DFT results

Calculations on phosphorus at the dysprosium position (P_{Dy}) in C-type dysprosium(III) oxide (24d site (0.28, 0, 0.25)) with r2SCAN with HSE06 band edges (remark: further charges may be stable; 4f levels left out) yield a (2+/0) level relative to the valence band maximum of 3.68 eV and a (2+/0) level's depth below the conduction band minimum of 1.80 eV.

With HSE06 hybrid DFT, we obtain for magnesium at the lanthanum position (Mg_{La}) in scheelite-type lanthanum orthoarsenate a (+/-) level relative to the valence band maximum of 1.21 eV and a (+/-) level's depth below the conduction band minimum of 5.07 eV.

With HSE06 hybrid DFT, we obtain for a native oxygen interstitial (O_{i}) in tetragonal SrK2P4O12 (space group I-4) a (+/0) level relative to the valence band maximum of 1.72 eV, a (+/0) level's depth below the conduction band minimum of 5.92 eV, a (0/-) level relative to the valence band maximum of 2.98 eV, a (0/-) level's depth below the conduction band minimum of 4.67 eV, a (-/2-) level relative to the valence band maximum of 3.05 eV and a (-/2-) level's depth below the conduction band minimum of 4.59 eV.

Calculations on the hydrogen interstitial (H_{i}) in rhombohedral lanthanum oxide fluoride (space group R-3m) with HSE06 hybrid DFT yield a (+/-) level relative to the valence band maximum of 3.43 eV and a (+/-) level's depth below the conduction band minimum of 2.42 eV.

Calculations on a native hafnium interstitial (Hf_{i}) in cubic trihafnium tetranitride (space group I-43d) with r2SCAN with HSE06 band edges (remark: further charges may be stable) yield a (4+/2+) level relative to the valence band maximum of 0.89 eV, a (4+/2+) level's depth below the conduction band minimum of 1.06 eV, a (2+/+) level relative to the valence band maximum of 1.79 eV and a (2+/+) level's depth below the conduction band minimum of 0.15 eV.

With DD-RSH-CAM, we obtain for manganese at the lithium position (Mn_{Li}) in tetragonal lithium metaborate a (3-/4-) level relative to the valence band maximum of 11.46 eV and a (3-/4-) level's depth below the conduction band minimum of 0.24 eV.

Calculations on oxygen on the nitrogen site (O_{N}) in trigonal Sm2O2CN2 (space group P-3m1) with r2SCAN with HSE06 band edges (remark: 4f levels left out) yield a (+/-) level relative to the valence band maximum of 3.06 eV and a (+/-) level's depth below the conduction band minimum of 1.99 eV.

With HSE06 hybrid DFT, we obtain for niobium on the magnesium site (Nb_{Mg}) in corundum-type Nb2Mg4O9 (Wyckoff position 4d (1/3, 2/3, 0.31)) a (3+/2+) level relative to the valence band maximum of 3.18 eV, a (3+/2+) level's depth below the conduction band minimum of 2.09 eV, a (2+/+) level relative to the valence band maximum of 3.48 eV, a (2+/+) level's depth below the conduction band minimum of 1.79 eV, a (+/0) level relative to the valence band maximum of 4.19 eV and a (+/0) level's depth below the conduction band minimum of 1.08 eV.